DFT results

Sr2SnWO6 [Cmc21]
functional: r2SCAN
magnetic moment: 0.00 μB per formula unit

nickel cobaltite [P21/m]
functional: r2SCAN+U
magnetic moment: 0.00 μB per formula unit

TiV2NbO8 [Cmm2]
functional: r2SCAN+rVV10
remark: another spin order may be lower
magnetic moment: 3.0 μB per formula unit

Hf3Os3Si2As [P-6]
functional: r2SCAN
magnetic moment: 0.00 μB per formula unit

ZnGe2O5 [Cmcm]
functional: HSE06
magnetic moment: 0.00 μB per formula unit

CuThSe [P4/nmm]
functional: r2SCAN
remark: the magnetic order is undecided
magnetic moment: 0.46 μB per formula unit

calcite-type vanadium borate [R-3c]
functional: r2SCAN+U
magnetic moment: 2.0 μB per formula unit

CuVS2 [P-3m1]
functional: r2SCAN
remark: not the ground state
magnetic moment: 2.0 μB per formula unit

cubic perovskite SrVO3
functional: WC
magnetic moment: 0.00 μB per formula unit

AgLaOTe [P4/nmm]
functional: r2SCAN
magnetic moment: 0.00 μB per formula unit

FePt [R-3m]
functional: PBE
magnetic moment: 3.18 μB per formula unit

NaSc2InS4 [R-3m]
functional: r2SCAN+rVV10
magnetic moment: 0.00 μB per formula unit